First-principles data

Calculations on Sc3CuO [Cmcm, orthorhombic] with r2SCAN yield a superconducting gap of 0.25 meV, a gap spread of 40 %, a London penetration depth of 100 nm, a coherence length of 110 nm, a Sommerfeld coefficient with phonon enhancement of 17 mJ/(K² mol of formula units) and a states of both spins at Fermi level of 0.95 per eV per atom.